GaZnCuSe3 [Cm], temperature: 600, bands: hse06, carriers: electrons, doping: 19 | AMSET without the carriers' screening of phonons (r²SCAN's bands fitted to HSE06's, with spin-orbit coupling) | AMSET thermopower at n = 10¹⁹ cm⁻³ and T = 600 K: -151 uV/K | AMSET power factor at 600 K and optimal electron doping: 6.6 μW/(cm K²) | peak n-type thermoelectric power factor S²σ at 600 K along the most favorable axis, from AMSET: 7.7 μW/(cm K²) | AMSET n-type PF_best/PF_worst at 600 K and the optimal doping for the best axis: 1.4 | maximum figure of merit zT under electron doping at 600 K using an assumed lattice thermal conductivity: 0.32